compound & symmetry & theory & remark & result \\
\hline
CdB2ZrO6 & R-3, No. 148 & PBE & - & unit-cell volume (hexagonal axes) 340.5 Å³; number of atoms in the cell 30 \\
LuCo4P4 & P42/nmc, No. 137 & PBE & - & unit-cell volume (18 atoms) 231.1 Å³ \\
Ba2IrPtZn6 & Fm-3m, No. 225 & r²SCAN & - & unit-cell volume (Z = 4) 929.2 Å³ \\
GeS2O8 & C2/m, No. 12 & PBEsol+D3(BJ) & - & unit-cell volume (Z = 2) 278.3 Å³ \\
NiIrCo2 & F222, No. 22 & PBEsol & doubtful: it relaxed to a cell whose proportions differ from the given one's by over 8% & unit-cell volume (Z = 4) 182.2 Å³; volume per atom 11.39 Å³ \\
LiTiRhGe & F-43m, No. 216 & PET-OMAD-S (machine-learned potential) & - & unit-cell volume 214.9 Å³; number of formula units Z 4 \\
FeTeSe & Pmn21, No. 31 & PBE & - & unit-cell volume (6 atoms) 116.8 Å³; volume per atom 19.47 Å³ \\
TiSe2 & P21/m & PBEsol & - & unit-cell volume 129.1 Å³; number of formula units Z 2; volume per atom 21.52 Å³ \\
Cu2GaAlO4 & Pnnm & PET-OMAD-S (machine-learned potential) & - & unit-cell volume (16 atoms) 166.7 Å³ \\
Pb2Sb2STe4 & R3m, No. 160 & LDA & - & unit-cell volume (hexagonal axes) 829.5 Å³; number of formula units Z 3; volume per atom 30.72 Å³ \\
Zr4Mn4Si7 & I4/mmm & r²SCAN & - & unit-cell volume (60 atoms) 888.6 Å³ \\
NdB4 & P4/mbm & BLYP & - & unit-cell volume (Z = 4) 221.8 Å³ \\
BaLu2O4 & Cmcm & r²SCAN & - & unit-cell volume 419.9 Å³; number of atoms in the cell 28 \\
NiMo & P2/m, No. 10 & PBEsol & - & unit-cell volume (Z = 4) 102.9 Å³ \\
AgVO3 & R-3, No. 148 & LDA+U & - & unit-cell volume (hexagonal axes) 336.7 Å³; number of atoms in the cell 30; volume per atom 11.22 Å³ \\
TlTaF6 & R-3 & LDA & - & unit-cell volume (hexagonal axes, Z = 3) 578.2 Å³ \\
ZrNiPd2 & P4/mmm & PBEsol & - & unit-cell volume (Z = 1) 58.80 Å³; volume per atom 14.70 Å³ \\
Al3N2P & P3m1, No. 156 & LAK & - & unit-cell volume (Z = 1) 80.60 Å³; volume per atom 13.43 Å³ \\
MgGaTi(PO4)3 & R3c, No. 161 & r2SCAN+U & - & unit-cell volume (hexagonal axes, 108 atoms) 1278 Å³ \\
Ni2InGe & Pbcm & r²SCAN & - & unit-cell volume (Z = 4) 242.2 Å³; volume per atom 15.14 Å³ \\
Ba3Ca2Bi4 & C2/m, No. 12 & r2SCAN+rVV10 & - & unit-cell volume 719.3 Å³; number of formula units Z 2 \\
La2AsSe & Pmmn & r²SCAN & - & unit-cell volume 232.7 Å³; number of atoms in the cell 8 \\
NbNiH3 & Cmcm, No. 63 & r²SCAN & - & unit-cell volume 143.2 Å³; number of formula units Z 4 \\
RuNi2Al6 & P-3m1, No. 164 & LDA & - & unit-cell volume (Z = 1) 136.0 Å³ \\
Fe6NiPt & P4/mmm, No. 123 & PBEsol & - & unit-cell volume 94.26 Å³; number of atoms in the cell 8 \\
WV3O8 & Cmmm & PBEsol & - & unit-cell volume 242.9 Å³; number of formula units Z 2 \\
ThCr2Si2-type ScCo2Si2 & - & r²SCAN & - & unit-cell volume (10 atoms) 133.9 Å³ \\
AlP & R-3m, No. 166 & PET-MAD-S 1.6+D3(BJ) (machine-learned potential) & - & unit-cell volume (hexagonal axes, 12 atoms) 252.6 Å³ \\
CrB2 & P63/mmc & r²SCAN & - & unit-cell volume (24 atoms) 187.0 Å³ \\
GaBAl6N4As4 & P1, No. 1 & r²SCAN & - & unit-cell volume 236.8 Å³; number of formula units Z 1; volume per atom 14.80 Å³ \\
SrCu2As2 & P-3m1, No. 164 & CHGNet 0.3.0 (machine-learned potential) & - & unit-cell volume (5 atoms) 105.4 Å³; volume per atom 21.09 Å³ \\
Ir4Si5 & P21/m, No. 11 & r²SCAN & - & unit-cell volume 260.8 Å³; number of atoms in the cell 18 \\